{"formula": "Mg4SSe2Te", "sg": "Ama2, No. 40", "xc": "N12", "unit cell volume (32 atoms) [Å³]": 842.4}
{"formula": "NiLu", "sg": "Pnma, No. 62", "xc": "DFT-r2SCAN", "unit-cell volume (8 atoms) [Å³]": 147.3, "volume per atom [Å³]": 18.41}
{"formula": "Ca2SrBr6", "sg": "P-31m, No. 162", "xc": "optB88-vdW", "cell volume (Z = 1) [Å³]": 306.1}
{"formula": "ZnBeS2", "sg": "Pmc21, No. 26", "xc": "DFT-r2SCAN", "conventional cell volume [Å³]": 135.1, "number of atoms in the cell": 8}
{"formula": "ZnSiO3", "sg": "Amm2, No. 38", "xc": "DFT-r2SCAN", "unit cell volume (Z = 2) [Å³]": 129.3}
{"formula": "Fe2MoNa4As4", "sg": "I-42m, No. 121", "xc": "r²SCAN+rVV10", "cell volume (22 atoms) [Å³]": 451.7}
{"formula": "Lu2SbAs", "sg": "R-3m", "xc": "DFT-r2SCAN", "cell volume V (hexagonal axes) [Å³]": 303.8, "number of atoms in the cell": 12}
{"formula": "Cd6S5Se", "sg": "P1, No. 1", "xc": "PET-MAD-S 1.6 (machine-learned potential)", "cell volume [Å³]": 310.7, "number of formula units Z": 1}
{"formula": "Hf2Nb2WC5", "sg": "R-3m", "xc": "DFT-PBEsol", "cell volume V (hexagonal axes) [Å³]": 337.8, "number of formula units Z": 3}
{"formula": "hexagonal LaBr3", "xc": "PET-OMat-S (machine-learned potential)", "unit cell volume [Å³]": 258.0, "number of atoms in the cell": 8}
{"formula": "AlB6N7", "sg": "R3, No. 146", "xc": "DFT-PBEsol", "unit cell volume (hexagonal axes, 42 atoms) [Å³]": 395.9}
{"formula": "V4O5F", "sg": "C2, No. 5", "xc": "r²SCAN+U", "conventional cell volume [Å³]": 208.8, "number of atoms in the cell": 20}
{"formula": "ordered Hf0.5Ti0.5O2", "sg": "Pc, No. 7", "xc": "DFT-PBEsol", "cell volume (12 atoms) [Å³]": 126.4}
{"formula": "BiSBr", "sg": "Pnma, No. 62", "xc": "r²SCAN+rVV10", "cell volume [Å³]": 349.6, "number of formula units Z": 4}
{"formula": "NdCuSi", "sg": "P4/nmm", "xc": "PET-OMat-S (machine-learned potential)", "volume of the conventional unit cell (Z = 2) [Å³]": 119.6, "volume per atom [Å³]": 19.93}
{"formula": "2H-WSe2", "sg": "P63/mmc", "xc": "r²SCAN+rVV10", "unit-cell volume (Z = 2) [Å³]": 124.0}
{"formula": "WTiZrSi6", "sg": "P2, No. 3", "xc": "DFT-r2SCAN", "unit cell volume (9 atoms) [Å³]": 130.9}
{"formula": "ScIn3AlN5", "sg": "R3m", "xc": "DFT-r2SCAN", "unit-cell volume (hexagonal axes) [Å³]": 429.8, "number of formula units Z": 3, "volume per atom [Å³]": 14.33}
{"formula": "ordered W0.25Mo0.75", "sg": "R-3m, No. 166", "xc": "DFT-PBE", "unit-cell volume (hexagonal axes) [Å³]": 189.9, "number of atoms in the cell": 12, "volume per atom [Å³]": 15.83}
{"formula": "In5AgMg4", "sg": "P4/mmm, No. 123", "xc": "DFT-r2SCAN", "unit cell volume (Z = 1) [Å³]": 221.4}
{"formula": "NbTi3O8", "sg": "P2/m, No. 10", "xc": "DFT-r2SCAN", "unit cell volume (12 atoms) [Å³]": 129.1}
{"formula": "AlGa3O3", "sg": "Cmc21, No. 36", "xc": "DFT-r2SCAN", "unit cell volume [Å³]": 423.6, "number of formula units Z": 4}
{"formula": "Rb2NaCu2F7", "sg": "I4/mmm", "xc": "DFT-r2SCAN", "unit cell volume [Å³]": 350.9, "number of formula units Z": 2, "volume per atom [Å³]": 14.62}
{"formula": "GaInSb2P4", "sg": "Amm2, No. 38", "xc": "WC", "cell volume V [Å³]": 326.2, "number of atoms in the cell": 16}
{"formula": "WCaO4", "sg": "P2/c, No. 13", "xc": "DFT-PBEsol", "volume of the conventional unit cell [Å³]": 152.1, "number of atoms in the cell": 12}
{"formula": "cubic Yb4As3", "xc": "DFT-r2SCAN", "cell volume V [Å³]": 670.6, "number of atoms in the cell": 28, "volume per atom [Å³]": 23.95}
{"formula": "SnSSe", "sg": "R3m, No. 160", "xc": "DFT-PBE", "conventional cell volume (hexagonal axes) [Å³]": 962.7, "number of formula units Z": 12}
{"formula": "Y2B3C", "sg": "Imm2, No. 44", "xc": "DFT-PBEsol", "cell volume V [Å³]": 132.6, "number of atoms in the cell": 12, "volume per atom [Å³]": 11.05}
{"formula": "scrutinyite-type SnO2", "xc": "DFT-HSE06", "cell volume V [Å³]": 142.0, "number of formula units Z": 4}
{"formula": "AlGaPd", "sg": "F-43m, No. 216", "xc": "SevenNet-0 (machine-learned potential)", "unit-cell volume (Z = 4) [Å³]": 211.2}
{"formula": "Co2Os", "sg": "C2/c", "xc": "PET-OMat-S (machine-learned potential)", "unit cell volume (12 atoms) [Å³]": 140.9}
{"formula": "CuAu3Re", "sg": "C2/c, No. 15", "xc": "DFT-PBEsol", "volume of the conventional unit cell (20 atoms) [Å³]": 310.9, "volume per atom [Å³]": 15.54}